Calculated properties

1. Al5 As1 Ga1 P5 [#8], (001)-plane biaxial strain: +2%: DFT-r2SCAN first-shell As bond distance (max.) 2.460 angstrom, relative change in the (001) interplanar spacing -1.038 %